First-principles data

formula	space group	method	unit cell volume (Z = 4) [Å³]
orthorhombic CaZrO3	Pnma	DFT-LDA	247.0